Calculations on GeV2O6 in P-1 with r2SCAN+U (remark: without scattering by spins) yield a κL along a at 300 K (BTE, r2SCAN+U) of 22.29 W/(m K), a r2SCAN+U phonon thermal conductivity in the b direction at 300 K from the Boltzmann transport equation of 9.05 W/(m K), a r²SCAN+U Boltzmann transport lattice thermal conductivity κ_lat along [001] at 300 K of 10.79 W/(m K), a lattice thermal conductivity along the most conductive direction at 300 K (BTE, r2SCAN+U) of 22.79 W/(m K) and an average lattice thermal conductivity of the isotopically pure crystal at 300 K (BTE, r2SCAN+U) of 14.02 W/(m K). Calculations on CuPO4 in C2/c with r2SCAN+U yield a κL along a at 300 K (BTE, r2SCAN+U) of 20.98 W/(m K), a r2SCAN+U phonon thermal conductivity in the b direction at 300 K from the Boltzmann transport equation of 8.46 W/(m K), a r²SCAN+U Boltzmann transport lattice thermal conductivity κ_lat along [001] at 300 K of 13.60 W/(m K), a lattice thermal conductivity along the most conductive direction at 300 K (BTE, r2SCAN+U) of 21.08 W/(m K), a MFP above which phonons contribute half of κL at 300 K from the Boltzmann transport equation with r²SCAN+U of 57.1 nm and an average lattice thermal conductivity of the isotopically pure crystal at 300 K (BTE, r2SCAN+U) of 14.29 W/(m K). Calculations on Ba4CaMn2MoO12 in R3m with r2SCAN+U (remark: without scattering by spins) yield a κL along a at 300 K (BTE, r2SCAN+U) of 1.20 W/(m K), a r2SCAN+U phonon thermal conductivity in the b direction at 300 K from the Boltzmann transport equation of 1.20 W/(m K), a r²SCAN+U Boltzmann transport lattice thermal conductivity κ_lat along [001] at 300 K of 1.23 W/(m K), a lattice thermal conductivity along the most conductive direction at 300 K (BTE, r2SCAN+U) of 1.23 W/(m K) and an average lattice thermal conductivity of the isotopically pure crystal at 300 K (BTE, r2SCAN+U) of 1.22 W/(m K). With r2SCAN+U, we obtain for Mn2InO5 in Pbam (remark: without scattering by spins) a κL along a at 300 K (BTE, r2SCAN+U) of 3.88 W/(m K), a r2SCAN+U phonon thermal conductivity in the b direction at 300 K from the Boltzmann transport equation of 5.13 W/(m K), a r²SCAN+U Boltzmann transport lattice thermal conductivity κ_lat along [001] at 300 K of 7.35 W/(m K), a lattice thermal conductivity along the most conductive direction at 300 K (BTE, r2SCAN+U) of 7.35 W/(m K) and an average lattice thermal conductivity of the isotopically pure crystal at 300 K (BTE, r2SCAN+U) of 5.50 W/(m K). With r2SCAN+U, we obtain for Cu2Zn3Sb4O16 in P1 a κL along a at 300 K (BTE, r2SCAN+U) of 1.19 W/(m K), a r2SCAN+U phonon thermal conductivity in the b direction at 300 K from the Boltzmann transport equation of 1.06 W/(m K), a r²SCAN+U Boltzmann transport lattice thermal conductivity κ_lat along [001] at 300 K of 1.49 W/(m K), a lattice thermal conductivity along the most conductive direction at 300 K (BTE, r2SCAN+U) of 1.76 W/(m K), a MFP above which phonons contribute half of κL at 300 K from the Boltzmann transport equation with r²SCAN+U of 16.5 nm and an average lattice thermal conductivity of the isotopically pure crystal at 300 K (BTE, r2SCAN+U) of 1.36 W/(m K).